{"compound": "trigonal Hf2SnS2Se4", "space_group": "P3m1, No. 156", "system": "uniaxial strain ∥ [11-20]: +2%", "method": "MACE-MPA-0+D3(BJ) (machine-learned potential)", "lowest optical phonon at the zone centre (negative if imaginary) [cm⁻¹]": 15.21}
{"compound": "monoclinic NaLiSrBr4", "space_group": "Cm, No. 8", "system": "pressure: 4 GPa", "method": "DFT-PBEsol", "lowest optical phonon at the zone centre (negative if imaginary) [cm⁻¹]": 45.72}
{"compound": "Ba3SrGa4Si4", "space_group": "P-6m2", "system": "-1.5% uniaxial strain along [0001]", "method": "DFT-r2SCAN", "lowest optical phonon at the zone centre (negative if imaginary) [cm⁻¹]": -35.77}
{"compound": "cubic MnCo3", "space_group": "Pm-3m, No. 221", "method": "DFT-HSE06", "lowest optical phonon at the zone centre (negative if imaginary) [cm⁻¹]": 209.2}
{"compound": "MgAu2AgAl2", "space_group": "P-3m1", "method": "SevenNet-l3i5 (machine-learned potential)", "lowest optical phonon at the zone centre (negative if imaginary) [cm⁻¹]": 54.62}
{"compound": "cubic LiLuPdSn", "space_group": "F-43m, No. 216", "method": "DFT-r2SCAN", "lowest optical phonon at the zone centre (negative if imaginary) [cm⁻¹]": 132.4}
{"compound": "trigonal Sn3Ge8Pb", "space_group": "P3m1, No. 156", "system": "biaxially strained by -2.25% in the (11-20) plane", "method": "optPBE-vdW", "lowest optical phonon at the zone centre (negative if imaginary) [cm⁻¹]": 21.55}
{"compound": "Hf4S5Te3", "space_group": "P3m1", "system": "on the lattice of Ti4S5Te3", "method": "rVV10", "lowest optical phonon at the zone centre (negative if imaginary) [cm⁻¹]": 16.28}
{"compound": "monoclinic GeIBr2", "space_group": "C2/m, No. 12", "system": "pressure: 6 GPa", "method": "rVV10", "lowest optical phonon at the zone centre (negative if imaginary) [cm⁻¹]": 38.54}
{"compound": "trigonal Pd2In3", "space_group": "P-3m1, No. 164", "system": "uniaxial strain ∥ [11-20]: -2%", "method": "PET-OMat-S (machine-learned potential)", "lowest optical phonon at the zone centre (negative if imaginary) [cm⁻¹]": 77.03}
{"compound": "trigonal GaAlBP3", "space_group": "P3m1, No. 156", "system": "pressure: 8 GPa", "method": "DFT-PBEsol", "lowest optical phonon at the zone centre (negative if imaginary) [cm⁻¹]": 69.83, "mean lattice thermal conductivity at 300 K [W/(m K)]": 35.03, "lattice thermal conductivity across the c axis at 300 K [W/(m K)]": 40.95, "lattice thermal conductivity along the c axis at 300 K [W/(m K)]": 23.19, "mean lattice thermal conductivity at 300 K with a single isotope of each element [W/(m K)]": 36.16}
{"compound": "tetragonal Y4Au3Zn", "space_group": "P4/mmm, No. 123", "method": "DFT-HSE06", "lowest optical phonon at the zone centre (negative if imaginary) [cm⁻¹]": 42.93}